yttrium(III) chloride [C2/m, #12] by HSEsol → unit-cell volume 524.5 Å³, number of formula units Z 4
Cu4MnSe4 [I-42m] by N12 → unit-cell volume 338.4 Å³, number of formula units Z 2
Ag2InGaO4 [Pnnm, #58] by DFT (r2SCAN) → conventional cell volume 212.9 Å³, number of formula units Z 2
Ac2PH2Br [P-3m1] by PET-MAD-S 1.6 (machine-learned potential) → conventional cell volume (Z = 1) 134.2 Å³
Cd2Mg2SeTe3 [P3m1, #156] by MACE-MPA-0 (machine-learned potential) → volume of the conventional unit cell 272.0 Å³, number of formula units Z 1, volume per atom 34.00 Å³
AuGa5 [P-62m, #189] by hybrid DFT (HSE06) (remark: doubtful: it relaxed to a cell whose proportions differ from the given one's by over 8%) → cell volume V (6 atoms) 109.3 Å³
ScInAl2O6 [R3] by DFT-PBE → unit-cell volume (hexagonal axes, Z = 3) 309.9 Å³
NiInTaSe3 [P2_1/m, #11] by DFT (r2SCAN) → cell volume V 272.4 Å³, number of formula units Z 2
bcc cobalt by DFT (r2SCAN) → cell volume (2 atoms) 21.98 Å³
CaSb4Te7 [P-3m1, #164] by DFT (r2SCAN) → volume of the unit cell 408.7 Å³, number of atoms in the cell 12
cesium strontium bromide [Pnma, #62] by SevenNet-0 (machine-learned potential) → cell volume V (20 atoms) 846.9 Å³
Mo2S3Se [Pmc2_1, #26] by MACE-MPA-0+D3(BJ) (machine-learned potential) → volume of the conventional unit cell 219.6 Å³, number of formula units Z 2
wurtzite InP [P63mc] by PET-OMAD-S+D3(BJ) (machine-learned potential) → cell volume V 98.74 Å³, number of atoms in the cell 4
Cs3Dy3PaS8 [R-3m, #166] by r²SCAN+rVV10 → cell volume V (hexagonal axes, 45 atoms) 1373 Å³
TlBa7W8O32 [I-4, #82] by B3LYP → unit cell volume 1658 Å³, number of atoms in the cell 96, volume per atom 17.27 Å³
In4NPSb2 [R3m, #160] by DFT (r2SCAN) → volume of the conventional unit cell (hexagonal axes, 24 atoms) 659.4 Å³